{"compound": "RePtMo2S8", "space_group": "P-6m2", "method": "LDA", "total spin moment per formula unit [μB]": 0.00}
{"compound": "AlCrRh4Ga2", "space_group": "P4/mmm", "method": "r²SCAN", "total spin moment per formula unit [μB]": 0.00}